Computed values

| compound | space group | method | result |
|---|---|---|---|
| GaScSi2O7 | C2 | PBE | calculated min. direct gap 4.256 eV |
| CsAg3S2 | C2/m | r2SCAN+rVV10 with independent particles and HSE06's gap, at long wavelengths | independent-particle birefringence Δn in the long-wavelength limit 0.062; zero-frequency IPA refractive index n(0) 2.55 |